Task: estimate the the study of doping limits (r2SCAN, against HSE06's band edges) result for ZnIn₂SnN₄ [Pmn2₁, No. 31].
Answer: p-type doping limit relative to the valence band maximum 1.36 eV, n-type doping limit below the CBM -1.03 eV and larger of the n-type and p-type doping limits 1.36 eV

Q: What does the study of doping limits (r2SCAN, against HSE06's band edges) give for MgZn₃O₄ [P-4m2, No. 115]?
A: The p-type doping limit relative to the valence band maximum is 0.13 eV and the n-type doping limit below the CBM is -1.68 eV.